* C9H5N3 [#14], missing H atom, Wyckoff 4e, x = 0.16, y = 0.6, z = 0.57, equilibrated with the competing phases the compound would decompose into: r2SCAN+rVV10 with HSE06 band edges formation energy at the VBM for charge state +1 0.24 eV, formation energy at the VBM for charge state 0 1.66 eV, formation energy at the VBM for charge state -1 5.33 eV
* InGa2As3 [Cc], interstitial H, in the growth that favours it most: r2SCAN+rVV10 with HSE06 band edges formation energy at the VBM for charge state +1 1.33 eV, formation energy at the VBM for charge state -1 2.91 eV
* chromatite (CaCrO4), Y dopant on a Ca site, in the growth regime where the defect forms most readily: r2SCAN with HSE06 band edges (remark: further charges may be stable; Its formation energy is below zero at every Fermi level, so either the crystal takes up this defect in bulk, or a competing phase that would limit it isn't listed) formation energy at the VBM for charge state +1 -2.83 eV, formation energy at the VBM for charge state 0 -0.26 eV
* CuSbS3 [#148], F dopant on a S site, in the growth regime where the defect forms most readily: r2SCAN+rVV10 with HSE06 band edges (remark: further charges may be stable) formation energy at the VBM for charge state +1 0.28 eV
* Ca2HfO4 [Pbam], Ca vacancy, in the growth that favours it most: r2SCAN with HSE06 band edges formation energy at the VBM for charge state +2 3.10 eV, formation energy at the VBM for charge state +1 3.67 eV, formation energy at the VBM for charge state -1 4.85 eV, formation energy at the VBM for charge state -2 6.10 eV
* strontium lutetium copper sulfide (SrLuCuS3) [#63], missing S atom, at (0, 0.37, 0.56), Wyckoff 8f, defect E_form minimized over allowed chemical potentials: r2SCAN with HSE06 band edges (remark: further charges may be stable) formation energy at the VBM for charge state +2 0.42 eV, formation energy at the VBM for charge state +1 1.52 eV, formation energy at the VBM for charge state 0 2.88 eV
* ordered Mg0.25Zn0.75Se [#215], missing Mg atom, in the growth regime where the defect forms most readily: r2SCAN with HSE06 band edges (remark: further charges may be stable) formation energy at the VBM for charge state +4 1.80 eV, formation energy at the VBM for charge state +3 1.22 eV, formation energy at the VBM for charge state +2 1.21 eV, formation energy at the VBM for charge state 0 2.25 eV, formation energy at the VBM for charge state -1 2.67 eV, formation energy at the VBM for charge state -2 3.94 eV
* Cu2MgGeTe4 [#121], F dopant on a Te site, in the growth regime where the defect forms most readily: r2SCAN+rVV10 with HSE06 band edges formation energy at the VBM for charge state +1 2.35 eV, formation energy at the VBM for charge state 0 2.76 eV, formation energy at the VBM for charge state -1 2.85 eV
* sodium gallium oxide (Na8Ga2O7) [#14], Co dopant on a Ga site, at (0.19, 0.72, 0.15), Wyckoff 4e, for the growth condition that minimizes the defect's E_f: r2SCAN with HSE06 band edges formation energy at the VBM for charge state +2 -1.83 eV, formation energy at the VBM for charge state +1 -1.83 eV, formation energy at the VBM for charge state -1 3.44 eV
* SrAl2Sb2O7 [#155], Sb-on-Al antisite defect, in the growth regime where the defect forms most readily: r2SCAN with HSE06 band edges (remark: further charges may be stable) formation energy at the VBM for charge state +2 -1.24 eV, formation energy at the VBM for charge state +1 -0.24 eV, formation energy at the VBM for charge state 0 1.20 eV
* ordered In0.25Al0.75Sb [#215], Si dopant on an Al site, in the growth regime where the defect forms most readily: r2SCAN+rVV10 with HSE06 band edges (remark: further charges may be stable) formation energy at the VBM for charge state +1 0.14 eV, formation energy at the VBM for charge state -1 2.98 eV, formation energy at the VBM for charge state -2 5.09 eV
* Bi2P4O13 [C2/c], Mg on Bi's site, in the growth that favours it most: r2SCAN with HSE06 band edges (remark: further charges may be stable) formation energy at the VBM for charge state 0 2.56 eV, formation energy at the VBM for charge state -1 3.96 eV
* magnesium mercury zinc selenide (MgHgZn2Se4) [#121], N dopant on a Se site, in the growth regime where the defect forms most readily: r2SCAN+rVV10 with HSE06 band edges (remark: further charges may be stable) formation energy at the VBM for charge state +1 4.24 eV, formation energy at the VBM for charge state 0 3.94 eV, formation energy at the VBM for charge state -1 4.06 eV
* copper aluminum tin selenide (CuAlSnSe4) [#82], missing Al atom, in the growth regime where the defect forms most readily: r2SCAN+rVV10 with HSE06 band edges (remark: further charges may be stable) formation energy at the VBM for charge state -2 3.88 eV, formation energy at the VBM for charge state -3 5.09 eV
* BaSrZn2O2Se2 [#156], Cr dopant on a Zn site, Wyckoff position 1c at (2/3, 1/3, 0.77), chemical potential limit giving the lowest defect formation energy: r2SCAN with HSE06 band edges (remark: further charges may be stable) formation energy at the VBM for charge state +2 -0.42 eV, formation energy at the VBM for charge state +1 0.39 eV, formation energy at the VBM for charge state 0 1.98 eV, formation energy at the VBM for charge state -1 4.93 eV
* 2H-WS2 [#194], Cu interstitial defect, in the growth regime where the defect forms most readily: r2SCAN+rVV10 with HSE06 band edges formation energy at the VBM for charge state +1 0.46 eV, formation energy at the VBM for charge state 0 1.96 eV, formation energy at the VBM for charge state -1 3.84 eV
* GeSiS3 [#14], P dopant on a Si site, in the growth regime where the defect forms most readily: r2SCAN+rVV10 with HSE06 band edges formation energy at the VBM for charge state +1 -0.23 eV, formation energy at the VBM for charge state 0 1.73 eV, formation energy at the VBM for charge state -1 2.98 eV
* AgGaSiS4 [#82], F dopant on a S site, in the growth regime where the defect forms most readily: r2SCAN with HSE06 band edges formation energy at the VBM for charge state +1 -0.29 eV, formation energy at the VBM for charge state 0 1.81 eV, formation energy at the VBM for charge state -1 4.13 eV
* SrSb2F12 [P-1], Sb on Sr's site, in the growth that favours it most: r2SCAN+rVV10 with HSE06 band edges (remark: further charges may be stable) formation energy at the VBM for charge state +2 -3.95 eV, formation energy at the VBM for charge state +1 -3.11 eV
* beta-Cs2SO4, N dopant on an O site, Wyckoff 4c, x = 0.2, y = 0.25, z = 0.45, in the chemical potential limit that most favors the defect: r2SCAN with HSE06 band edges formation energy at the VBM for charge state +1 1.92 eV, formation energy at the VBM for charge state 0 3.22 eV, formation energy at the VBM for charge state -1 6.47 eV
* c-Si, substitutional Co impurity, in the growth regime where the defect forms most readily: r2SCAN with HSE06 band edges formation energy at the VBM for charge state +1 2.79 eV, formation energy at the VBM for charge state 0 3.06 eV, formation energy at the VBM for charge state -1 3.88 eV, formation energy at the VBM for charge state -2 5.26 eV, formation energy at the VBM for charge state -3 7.16 eV
* Bi2TeS2 [#160], S self-interstitial, in the growth regime where the defect forms most readily: r2SCAN+rVV10 with HSE06 band edges (remark: further charges may be stable) formation energy at the VBM for charge state +2 0.62 eV, formation energy at the VBM for charge state +1 1.16 eV, formation energy at the VBM for charge state 0 1.33 eV, formation energy at the VBM for charge state -2 4.49 eV
* La3CuGeSe7 [#173], La-on-Ge antisite defect, in the growth regime where the defect forms most readily: r2SCAN+rVV10 with HSE06 band edges formation energy at the VBM for charge state +1 2.29 eV, formation energy at the VBM for charge state -1 3.14 eV
* calcium zinc arsenide (CaZn2As2) [#164], missing Ca atom, in the growth regime where the defect forms most readily: r2SCAN with HSE06 band edges formation energy at the VBM for charge state 0 0.99 eV, formation energy at the VBM for charge state -1 1.01 eV, formation energy at the VBM for charge state -2 1.07 eV
* Cu2BeSiSe4 [#121], Al dopant on a Si site, in the growth regime where the defect forms most readily: r2SCAN with HSE06 band edges formation energy at the VBM for charge state 0 0.52 eV, formation energy at the VBM for charge state -1 0.60 eV
* rhombohedral AgBiSe2, Bi-on-Se antisite defect, in the growth regime where the defect forms most readily: r2SCAN with HSE06 band edges formation energy at the VBM for charge state 0 1.93 eV, formation energy at the VBM for charge state -1 1.93 eV
* ZnO [P63mc], interstitial H, in the growth that favours it most: r2SCAN with HSE06 band edges formation energy at the VBM for charge state 0 1.75 eV
* La2GaN3 [C2/c], interstitial N, in equilibrium with the phases into which the crystal would decompose: r2SCAN with HSE06 band edges (remark: further charges may be stable) formation energy at the VBM for charge state -3 8.83 eV
* BaGa2Si2O8 [#15], missing Si atom, at (0.08, 0.36, 0.52), Wyckoff 8f, defect E_form minimized over allowed chemical potentials: r2SCAN with HSE06 band edges (remark: further charges may be stable) formation energy at the VBM for charge state +2 2.29 eV, formation energy at the VBM for charge state +1 3.70 eV, formation energy at the VBM for charge state 0 6.00 eV, formation energy at the VBM for charge state -1 9.47 eV, formation energy at the VBM for charge state -2 12.23 eV, formation energy at the VBM for charge state -3 16.70 eV
* copper tungsten oxide (Cu2WO4) [#2], Cu self-interstitial, in the growth regime where the defect forms most readily: r2SCAN with HSE06 band edges formation energy at the VBM for charge state +1 0.03 eV, formation energy at the VBM for charge state 0 1.62 eV, formation energy at the VBM for charge state -1 4.50 eV
* yttrium selenide (Y2Se3) [#70], Br dopant on a Se site, at (0.37, 0.12, 0.12), Wyckoff 16e, for the growth condition that minimizes the defect's E_f: r2SCAN+rVV10 with HSE06 band edges formation energy at the VBM for charge state +1 -1.61 eV, formation energy at the VBM for charge state 0 0.43 eV
* ZnP2S6 [#15], Al dopant on a Zn site, in the growth regime where the defect forms most readily: r2SCAN with HSE06 band edges formation energy at the VBM for charge state +1 -0.63 eV, formation energy at the VBM for charge state 0 1.25 eV, formation energy at the VBM for charge state -1 2.91 eV